First-principles data

Q: What does DFT-r2SCAN give for Ni4Si3 in Pnma (no spin)?
A: The volume is 11.4 Å³ per atom.

Task: estimate the MACE-MPA-0 (machine-learned potential) result for the Zr-Ag-Al compound ZrAgAl in P-6m2.
Answer: lowest optical phonon at the zone centre (negative if imaginary) 93.11 cm⁻¹

Task: estimate the DFT-HSE06 result for a random alloy of InP0.756Sb0.244 in F-43m.
Answer: theoretical band gap with spin-orbit coupling 0.82 eV, theoretical gap bowing 1.31 eV and bowing with spin-orbit coupling 1.43 eV

Q: What does DFT-r2SCAN give for a (0 0 1)-oriented surface of beryllium nickel aluminum oxide (Be4Ni3Al5O16) in P-1?
A: The surface energy is 1.84 J/m².

Q: What does vdW-DF-cx give for Mg2CdZnO4 in P3m1 (+2.4% biaxial strain in the (0001) plane, other dimensions held)?
A: The theoretical smallest direct gap is 0.828 eV.

Q: What does DFT-r2SCAN give for MgPd2In in Fm-3m?
A: The plasma frequency is 7.97 eV, the rms Fermi velocity is 10.7 ×10⁵ m/s and the resistivity times mean free path is 8.39 ×10⁻¹⁶ Ω m².

Q: What does r2SCAN with HSE06 band edges give for a Te self-interstitial in ordered BeTe0.5Se0.5 in I-42d?
A: The transition level above valence band (+2/+1) is 0.41 eV and the transition level below conduction band (+2/+1) is 2.55 eV.

Task: estimate the DFT-HSE06 result for lead zirconate (PbZrO3) in P21/m (at 4 GPa).
Answer: theoretical smallest direct gap 4.069 eV